Simulation summary

Formula; Symmetry; Case; Method; Remark; Result
tetragonal Y2PdPt; No. 123; -; r²SCAN; -; "main component V_zz of the EFG tensor at Y 1.73 ×10²¹ V/m²; asymmetry parameter of the electric field gradient at Y 0.62; asymmetry parameter of the electric field gradient at Pd 0.00"
chalcopyrite BeSiN2; -; -0.75% biaxial strain in the (100) plane; TPSS; -; calculated minimum vertical band gap 3.500 eV
tetragonal Ca3ScSn12; No. 123; -; r²SCAN; -; "volume-normalised absorption cross-section of a small spherical particle in water over 400–700 nm 9.9 μm²/μm³; volume-normalised absorption cross-section of a small spherical particle in water over 700–1350 nm 1.9 μm²/μm³"
RhPd2Al3; P4/mmm; -; r²SCAN; -; "unscreened plasma energy of the conduction electrons 6.26 eV; first (lowest) plasmon energy 18.98 eV; −Re(ε)/Im(ε) at a wavelength of 633 nm 1.1; solar-weighted absorptance of an optically thick sample 34 %; fraction of daylight transmitted by a 10-nm-thick film 55 %; width of the hyperbolic region 0.00 eV"
monoclinic Al3AsTe3; No. 8; p-type carriers; r²SCAN with spin–orbit coupling; The undoped crystal's own electrons and holes change the coefficient by 10 μV/K or more up to 10¹⁹ per cm³ at 900 K, and the second set's often at heavier doping and lower temperature too. Those values hang on the gap, and on giving electrons and holes the same relaxation time. r2SCAN usually makes a gap too narrow. HSE06 gives these bands a gap of 1.13 eV; "maximum PF/τ at 300 K 13 ×10¹⁰ W/(m K² s); maximum PF/τ at 600 K 24 ×10¹⁰ W/(m K² s); maximum PF/τ at 900 K 31 ×10¹⁰ W/(m K² s)"
rhombohedral MnAlBSnO6; No. 146; -; PBEsol+DMFT; -; calculated energy band gap 2.88 eV
orthorhombic Sc2Ir2Ga; No. 71; -; r²SCAN; -; ΔE_f -0.96 eV atom⁻¹
cubic CdZn7Se8; No. 216; -; r²SCAN; -; "dE_g/dP 60.4 meV/GPa; calculated hydrostatic deformation potential of the gap (dE_g/dlnV) -3.80 eV; B 62.9 GPa"